Simulation summary

KSiF5 [P42nm] was studied in PBE, where its unit-cell volume equals 354.6 Å³ and its number of atoms in the cell equals 14.